r²SCAN+D3(BJ) gives a sheet of In2S3 [R-3m] (3 layers) a cleavage energy Ecl of 0.3 J m⁻².
r2SCAN gives NaO4Tc [I-42m] a volume per atom of 15 Å^3/atom.
PET-OMAD-S+D3(BJ) (machine-learned potential) gives a freestanding sheet of ordered Bi2Se0.5S2.5 [Pm] (3 layers) a cleavage energy Ecl of 0.6 J m⁻².
HSE06 gives AgBr [P3m1] a magnetic moment of 0.0 μB per atom.
r2SCAN predicts that BeAs [I41/amd] has a volume per atom of 16 Å^3/atom.
HSE06 gives GeRhTa [F-43m] a calculated minimum direct energy gap of 2.24 eV.
PBEsol+DMFT at 600 K with a fixed double counting, paramagnetic predicts that Co7La2 [R-3m] (double counting: fixed, kelvin: 600) has a band gap of the paramagnetic state from DMFT of 0.0 eV, a m*/m_band (DMFT) of 2.1, a γ per formula unit (DMFT) of 95.9 mJ/(mol K²), a largest screened local moment along one axis from paramagnetic DMFT of 0.8 μ_B and a max. local √⟨m_z²⟩ (DMFT) of 1.60 μ_B.
r2SCAN predicts that Pb2Nd2O7 [Fd-3m] (temperature: 300) has a r2SCAN Boltzmann-transport lattice thermal conductivity κl along the best-conducting direction at 300 K of 6.36 W/m-K, a lattice contribution to the thermal conductivity at 300 K (directional average, single isotope per element, r2SCAN + BTE) of 6.39 W/m-K, a 4ph scattering rate Γ_4ph normalised by the total rate for heat-carrying modes at 300 K (BTE with r2SCAN force constants) of 6 % and a phonon mean free path at which the normalized cumulative κL reaches 0.5 (BTE with r2SCAN, T = 300 K) of 75.1 nm.
r²SCAN+rVV10 gives rhombohedral CaO4U a K0 of 159 GPa.
PBEsol gives Ag2InSb [P4/mmm] an electronic DOS in a window of about ±0.2 eV centered on the Fermi energy of 0.365 states/eV per atom and a mean magnitude of the group velocity on the Fermi surface of 9.467 10⁵ m/s.
r²SCAN+rVV10 predicts that Cl3OTa [P42/mnm] has a shear modulus of elasticity of 18 GPa and a Young's modulus of 44 GPa.
HSE06@PBE predicts that rhombohedral N3Na (at 9 GPa) has a calculated Eg (direct) of 5.430 eV.
HSE06@PBE gives HfO4Si (010) [Cmmm] (13.1 Å film) an E_vac − E_CBM of 4.9 eV.
HSE (33% exact exchange) defect energies in mass action gives zinc-doped GaSb with a dopant concentration of 10^18.8 cm⁻³, grown at 400 °C and anion share 0.6 a log10 of the hole concentration in cm⁻³ of 18.80, a log₁₀ solid solubility (cm⁻³) of 20.28 and a supersaturation of the dopant of -0.531 eV.
HSE06 gives F6Na3Tl [P-31c] a calculated band-gap energy of 5.6 eV.
r2SCAN gives P2SrZn2 [P-3m1] (+4.5% shear strain between [11-20] and [0001]) a softest optical mode frequency at q = 0 (negative if unstable) of 87.03 cm^-1.